{"compound": "calcium tantalum oxynitride (CaTaO2N)", "space_group": "Pmc21, orthorhombic", "system": "(100) surface plane, outermost layer O, subsurface Ta, from the bulk band edges", "method": "HSE06", "surface electron affinity [eV]": 3.32}
{"compound": "farringtonite magnesium phosphate", "system": "(010) surface plane, outermost layer a half layer of Mg, subsurface O, from the bulk band edges", "method": "HSE06", "surface electron affinity [eV]": 0.55}
{"compound": "zinc thioaluminate (ZnAl2S4)", "space_group": "I-4, tetragonal", "system": "(001) surface plane, outermost layer a half layer of Al, subsurface 2 S, from the bulk band edges", "method": "HSE06", "surface electron affinity [eV]": 4.39}
{"compound": "InAgTeS", "space_group": "Cc, monoclinic", "system": "(110) surface plane, outermost layer Ag, subsurface Te, from the bulk band edges", "method": "HSE06", "surface electron affinity [eV]": 4.61}
{"compound": "Na3InP2O8", "space_group": "C2/m, monoclinic", "system": "(001) surface plane, outermost layer a half layer of Na, subsurface O, from the bulk band edges", "method": "HSE06", "surface electron affinity [eV]": 1.24}
{"compound": "ordered Cd0.2Zn0.8S0.4Te0.6", "space_group": "R3m, rhombohedral", "system": "(11-20) surface plane, thickness t = 4.2 Å", "method": "HISS+SOC", "surface electron affinity [eV]": 2.86}
{"compound": "manganese tetraphosphide (MnP4)", "space_group": "Cc, monoclinic", "system": "(110) surface plane, outermost layer P, subsurface P and MnP, from the bulk band edges", "method": "r2SCAN", "surface electron affinity [eV]": 4.34}
{"compound": "TiWO4", "space_group": "P2/m", "system": "(001) surface, ending in O over Ti, O, O and W, from the bulk band edges", "method": "HSE06", "surface electron affinity [eV]": 5.06}
{"compound": "Mg2Cd2S3Te", "space_group": "P3m1", "system": "(11-20) surface, 8.4 Å film", "method": "sX-LDA", "surface electron affinity [eV]": 3.86}
{"compound": "magnesium phosphide (Mg3P2)", "space_group": "Ia-3, cubic", "system": "(110) surface plane, outermost layer Mg2P, subsurface Mg2P2, from the bulk band edges", "method": "HSE06", "surface electron affinity [eV]": 3.10}
{"compound": "Sc6TeO12", "space_group": "R-3, rhombohedral", "system": "(10-11) surface plane, thickness t = 11.8 Å", "method": "N12-SX", "surface electron affinity [eV]": 2.35}
{"compound": "Cd2Tl3I7", "space_group": "Pbam, orthorhombic", "system": "(010) surface plane, thickness t = 22.1 Å", "method": "PBEsol", "surface electron affinity [eV]": 3.95}